Simulation summary

HfTiZnIn (P4mm) | LDA | unit cell volume: 69.07 Å³ | number of formula units Z: 1 | volume per atom: 17.27 Å³
Na3As-type Na3P | LAK | cell volume V (8 atoms): 179.4 Å³
Ba4PC (P2/m) | r²SCAN | unit cell volume (6 atoms): 276.9 Å³ | volume per atom: 46.14 Å³
Sr2Y2S5 (P21/m) | r²SCAN | unit cell volume (18 atoms): 463.3 Å³ | volume per atom: 25.74 Å³
SrAl2O4 (P21) | r²SCAN | unit cell volume (28 atoms): 383.3 Å³
vacancy-ordered double perovskite Rb2TeBr6 (Fm-3m) | rev-vdW-DF2 | unit-cell volume: 1239 Å³ | number of atoms in the cell: 36
LaPt4ZnGa2 (R-3m) | r²SCAN | conventional cell volume (hexagonal axes): 425.9 Å³ | number of atoms in the cell: 24 | volume per atom: 17.75 Å³
SrPd2Ge2 (I4/mmm) | r²SCAN | unit cell volume: 199.1 Å³ | number of formula units Z: 2
HAlS2 (R3m) | SCAN+rVV10 | unit cell volume (hexagonal axes): 199.4 Å³ | number of formula units Z: 3
cubic Laves phase YIr2 | SCAN | volume of the conventional unit cell: 419.3 Å³ | number of atoms in the cell: 24 | volume per atom: 17.47 Å³
ordered In0.5Ga0.5P (Cmmm) | GFN1-xTB (tight binding) | unit-cell volume (16 atoms): 407.1 Å³ | volume per atom: 25.44 Å³
K2ReH9 (P-62m) | r²SCAN | volume of the conventional unit cell (36 atoms): 431.6 Å³